DFT results

Na3Mg2UTe6 (C2/m) / HSE / calculated E_g^dir 1.32 eV
Tl2CuF8 (C2/m) / r²SCAN / calculated E_g^dir 0.45 eV / calculated E_gap with SO coupling 0.17 eV
SrAs2S4 (P1) / HSE / calculated E_g^dir 2.19 eV / calculated E_gap with SO coupling 2.07 eV
neodymium oxytelluride (Nd2O2Te) (I4/mmm) / GW (G0W0 from r²SCAN) (remark: 4f levels left out) / calculated E_g^dir 3.66 eV / renormalisation factor Z at the valence-band maximum 0.80 / renormalisation factor Z at the conduction-band minimum 0.80 / calculated E_gap with SO coupling 2.87 eV / calculated minimum direct band gap with spin-orbit coupling 3.39 eV
RbNaUBr6 (P-31c) / r²SCAN+U / calculated E_g^dir 1.81 eV / calculated E_gap with SO coupling 1.46 eV
ZrTeS (C2/m) / HSE / calculated E_g^dir 0.69 eV / calculated E_gap with SO coupling 0.13 eV / calculated minimum direct band gap with spin-orbit coupling 0.59 eV
Y2ScN3 (Immm) / HSE / calculated E_g^dir 1.53 eV / density ρ 5.43 g/cm³ / energy relative to the most stable decomposition products 59 meV/atom
Na2CrCl2F2 (P-1) / HSE / calculated E_g^dir 3.81 eV
copper magnesium tin selenide (Cu2MgSnSe4) (I-4) / HSE / calculated E_g^dir 1.00 eV / calculated E_gap with SO coupling 0.91 eV
rock-salt MgSe (Fm-3m) / HSE / calculated E_g^dir 3.52 eV / calculated E_gap with SO coupling 2.51 eV / calculated minimum direct band gap with spin-orbit coupling 3.37 eV; vs lab value: MgSe (zinc blende, F-43m): band gap = 4.05 eV (300 K); MgSe (zincblende, F-43m): band gap = 4.0 eV
spinel zinc thiochromite / r²SCAN / calculated E_g^dir 1.07 eV
MgGa2Se2S2 (R-3m) / HSE / calculated E_g^dir 2.38 eV / calculated E_gap with SO coupling 2.34 eV